Computed values

PBE run on ZnMg6Se7 in No. 166 finished: cell volume V (hexagonal axes, 42 atoms) = 868.5 Å³
PBE run on Mo2GeC in No. 115 (remark: doubtful) finished: cell volume (Z = 1) = 64.49 Å³, volume per atom = 16.12 Å³
r2SCAN run on Ni6Si2B in No. 189 finished: cell volume = 90.00 Å³, number of atoms in the cell = 9
r2SCAN run on CsCuWTe4 in I-4 finished: unit cell volume = 502.3 Å³, number of formula units Z = 2